Computed values

With HSE06, we obtain for CdPbGeAsP (P1) a mass density of 6.61 g/cm³ and an energy above the lowest-energy combination of other phases of 138 meV atom⁻¹. Calculations on Cd₅SSe₃Te (I4mm) with r2SCAN yield a mass density of 6.720 g/cm³, an average nearest-neighbor distance ⟨dNN⟩ of 2.750 Å, a cell parameter a of 4.043 Å, a c-axis lattice parameter of 28.99 Å and an avg. NN distance at the Cd site (6 neighbors) of 2.876 Å. With r2SCAN, we obtain for SrZn2O3 (Immm) a mass density of 5.99 g/cm³, an energy above the lowest-energy combination of other phases of 33 meV atom⁻¹ and a cohesive energy Ec of 4.27 eV per atom. With optB86b-vdW, we obtain for silicon monotelluride (Cmc2₁) a mass density of 4.58 g/cm³ and an energy above the lowest-energy combination of other phases of 42 meV atom⁻¹. With r2SCAN+rVV10, we obtain for BTe (P6₃/mmc) a mass density of 5.51 g/cm³, an energy above the lowest-energy combination of other phases of 163 meV atom⁻¹ and a cohesive energy Ec of 4.21 eV per atom. With r2SCAN, we obtain for MgMnPt4Al2 (R-3m) (remark: elastically unstable) a mass density of 12.9 g/cm³. With r2SCAN+rVV10, we obtain for Cd8Te7Se (F-43m) a mass density of 5.75 g/cm³, an energy above the lowest-energy combination of other phases of 7 meV atom⁻¹ and a cohesive energy Ec of 2.46 eV per atom. With r2SCAN, we obtain for MgAl4GeN6 (Pmn21) a mass density of 3.70 g/cm³, an energy above the lowest-energy combination of other phases of 11 meV atom⁻¹ and a cohesive energy Ec of 5.38 eV per atom.